Computed values

[r2SCAN meta-GGA] BaLaPd4 in F-43m: unscreened plasma energy of free electrons = 3.56 eV, lowest plasmon = 8.73 eV, sunlight absorbed by an opaque piece = 47 %, daylight through a 10 nm film = 22 %, mean interband ε2 from 800 to 2500 nm = 25
[r2SCAN meta-GGA] BeCdP4Si2 in I-4, No. 82, (100) facet, outermost layer 2 P, subsurface BeCdSi2: surface energy = 0.88 J/m2